We ran DFT (r2SCAN) on Ca2AuZn3Ge4 (space group P-4m2) and found that its average Ca Bader charge is 1.43 e, its average Au Bader charge is -0.85 e, its average Zn Bader charge is 0.06 e and its average Ge Bader charge is -0.55 e.
We ran DFT (r2SCAN) on Mg3CdTe4 (space group P-43m) and found that its hole Fröhlich coupling constant is 1.2 and its electron Fröhlich coupling constant is 0.53.
When the (001) surface of GeO2 (space group C2/m) (10.5 Å film) is calculated with DFT (PBEsol), the surface energy γ is 0.61 J/m^2.
When C4H4N4O8 (space group P-1) is calculated with r2SCAN+rVV10, the electron band mass is 13.00 mₑ.